DFT results

crystal; symmetry; theory; remark; net magnetic moment [μB per formula unit]
AsCa2O6Sc; P21/c, no. 14; DFT-r2SCAN; -; 0.00
InNb8O14; Pbam, no. 55; DFT-r2SCAN; the magnetic order is undecided; 0.99
BaO21V8; P-1, no. 2; DFT-HSE06; -; 0.00
Fe5Co3PtNi; P4mm; DFT-HSE06; another spin order may be lower; 22.91
NiAl15Ge16O48; C2; DFT-r2SCAN; -; 1.00
gallium germanium telluride; R-3m, no. 166; r2SCAN+D4; -; 0.00
L12 Fe3Pt; -; LAK; -; 9.41
LaTcN3; C2/c; DFT-r2SCAN; -; 0.00
CuF5K; P21, no. 4; DFT-r2SCAN; -; 0.00
Co8NiPd; P3m1, no. 156; DFT-PBEsol; another spin order may be lower; 13.91
PdNi; Pmmn; DFT-PBEsol; another spin order may be lower; 1.04
Mn10PbSi; C2/m; DFT-r2SCAN; another spin order may be lower; 36.71
Ag3As7Cd3Ni16; R3m, no. 160; DFT-r2SCAN; -; 0.00
AsRuTe; P21/c, no. 14; DFT-r2SCAN; -; 0.00
Co6Fe4NiPt; Fmm2, no. 42; DFT-r2SCAN; another spin order may be lower; 22.87
cobalt diphosphide; Pnnm, no. 58; r2SCAN+rVV10; -; 0.00
baddeleyite-type tantalum oxynitride; -; DFT-HSE06; -; 0.00
double perovskite Ba2MoNiO6; Fm-3m, no. 225; DFT-r2SCAN; -; 0.00
GdPt; Cmcm, no. 63; DFT-r2SCAN; -; 7.39
CoCu2Al2; I4/mmm; v2-sregTM; other calculations of this phase find no net moment; 1.63
AgCl6CsSi; P-1, no. 2; r2SCAN+rVV10; -; 0.00
Ba31NO31Tm; C2/m, no. 12; r2SCAN0; 4f moments left out; 0.00
GeKLaSe4; P21, no. 4; r2SCAN+rVV10; -; 0.00
PbOs2O6; P-31m; DFT-HSE06; -; 0.00